Q: What does r2SCAN+rVV10 give for C8H6Br2N2S (space group Pca21)?
A: The cell volume V is 956.1 Å³, the number of formula units Z is 4 and the volume per atom is 12.58 Å³.

Q: What does SevenNet-l3i5 (machine-learned potential) give for AlVGe (space group P4/nmm)?
A: The unit cell volume is 93.11 Å³ and the number of formula units Z is 2.

Task: estimate the r2SCAN+rVV10 result for ordered W<sub>0.5</sub>Mo<sub>0.5</sub>Se<sub>2</sub> (space group Cmm2, #35).
Answer: unit cell volume (12 atoms) 253.3 Å³

Task: estimate the PBE result for Gd2RhAl3 (space group P63/mmc).
Answer: volume of the unit cell 235.9 Å³ and number of atoms in the cell 12

Q: What does SevenNet-l3i5 (machine-learned potential) give for CaHF (space group F-43m, #216)?
A: The unit cell volume is 163.7 Å³, the number of atoms in the cell is 12 and the volume per atom is 13.64 Å³.

Task: estimate the PBEsol result for Rh<sub>2</sub>Pd<sub>3</sub> (space group R-3m, #166).
Answer: cell volume V (hexagonal axes, Z = 3) 211.6 Å³

Task: estimate the r2SCAN+rVV10 result for Cs<sub>7</sub>SbTe<sub>2</sub> (space group Immm, #71).
Answer: volume of the unit cell 1069 Å³ and number of formula units Z 2

Q: What does vdW-DF-cx give for Cs<sub>2</sub>PbF<sub>2</sub>Br<sub>4</sub> (space group C2/m, #12)?
A: The unit-cell volume (Z = 2) is 582.0 Å³.

Task: estimate the HSE12s result for ordered In<sub>0.5</sub>Ga<sub>0.5</sub>P<sub>0.5</sub>Sb<sub>0.5</sub> (space group Pmm2, #25).
Answer: volume of the unit cell (8 atoms) 216.3 Å³

Q: What does r²SCAN give for ScCu<sub>2</sub>Ga<sub>2</sub> (space group Immm, #71)?
A: The unit-cell volume is 152.6 Å³ and the number of formula units Z is 2.

Q: What does r²SCAN give for ZrNi<sub>4</sub>P<sub>2</sub> (space group P4<sub>2</sub>/mnm, #136)?
A: The unit cell volume (Z = 2) is 168.6 Å³.

Task: estimate the PET-OMat-S (machine-learned potential) result for hexagonal NiTe.
Answer: unit cell volume 73.63 Å³ and number of formula units Z 2

Q: What does PBE give for ordered Ge<sub>0.5</sub>Si<sub>0.5</sub>O<sub>2</sub> (space group Fmmm, #69)?
A: The volume of the unit cell is 947.5 Å³ and the number of atoms in the cell is 48.

Task: estimate the PBE result for zinc-blende Sn<sub>0.5</sub>Ge<sub>0.5</sub>.
Answer: conventional cell volume (8 atoms) 244.1 Å³

Task: estimate the PBEsol result for CsZn2BO3Cl2 (space group R32).
Answer: conventional cell volume (hexagonal axes, Z = 3) 611.6 Å³

Q: What does r²SCAN give for NaLiPdF<sub>5</sub> (space group C2/c, #15)?
A: The conventional cell volume (32 atoms) is 426.6 Å³.

Task: estimate the mBEEF result for LuAl<sub>2</sub>Si<sub>2</sub> (space group P-3m1, #164).
Answer: volume of the unit cell 95.57 Å³ and number of atoms in the cell 5

Task: estimate the r²SCAN result for Cu<sub>2</sub>GaAlO<sub>4</sub> (space group P-3m1, #164).
Answer: unit cell volume 83.12 Å³ and number of formula units Z 1

Q: What does PET-OMat-S (machine-learned potential) give for 2-MnP4 (space group P-1)?
A: The cell volume V (Z = 2) is 145.3 Å³.

Q: What does PBEsol give for ZrTaC2 (space group P4/mmm)?
A: The unit-cell volume (4 atoms) is 46.90 Å³.

Q: What does r2SCAN+rVV10 give for NaGaTe₂ (space group I4/mcm)?
A: The unit-cell volume is 453.3 Å³, the number of atoms in the cell is 16 and the volume per atom is 28.33 Å³.

Task: estimate the PBE result for NbCoCuAl (space group P4mm, #99).
Answer: unit-cell volume (Z = 1) 54.06 Å³

Task: estimate the HSEsol result for In<sub>4</sub>Al<sub>2</sub>NSbAs<sub>4</sub> (space group Pm, #6).
Answer: unit-cell volume (12 atoms) 291.9 Å³

Task: estimate the PBEsol result for MgY<sub>2</sub>Cu<sub>2</sub> (space group P4/mbm, #127).
Answer: unit cell volume (Z = 2) 208.3 Å³ and volume per atom 20.83 Å³

Task: estimate the MACE-MPA-0 (machine-learned potential) result for ordered SnS<sub>0.5</sub>Te<sub>0.5</sub> (space group R-3m, #166).
Answer: unit cell volume (hexagonal axes) 345.9 Å³ and number of atoms in the cell 12

Q: What does LDA give for rock-salt TiC (space group Fm-3m)?
A: The volume of the unit cell is 77.36 Å³ and the number of atoms in the cell is 8.

Q: What does r2SCAN+D4 give for Ac3N2 (space group R-3m)?
A: The volume of the conventional unit cell (hexagonal axes, Z = 3) is 380.6 Å³ and the volume per atom is 25.37 Å³.

Q: What does r²SCAN give for Mn<sub>2</sub>BiTe (space group P-6m2, #187)?
A: The conventional cell volume is 98.20 Å³ and the number of formula units Z is 1.

Task: estimate the SevenNet-l3i5 (machine-learned potential) result for SrPb<sub>2</sub>TeO<sub>6</sub> (space group Fm-3m, #225).
Answer: unit cell volume (40 atoms) 635.3 Å³

Q: What does r²SCAN give for KScHf2O6 (space group Amm2)?
A: The conventional cell volume is 272.5 Å³ and the number of atoms in the cell is 20.

Task: estimate the PET-OMAD-S (machine-learned potential) result for hexagonal close-packed Ti.
Answer: cell volume (2 atoms) 33.42 Å³

Task: estimate the PET-OMAD-S (machine-learned potential) result for InSb.
Answer: volume of the conventional unit cell 276.8 Å³ and number of formula units Z 4